Fe2Pt [I41/amd], transition: Curie by r2SCAN linear response, Monte Carlo => Curie temperature from linear-response exchange parameters 1128 K